## wurtzite ZnS (P63mc)
GGA-PBE results
conventional cell volume: 80.81 Å³
number of atoms in the cell: 4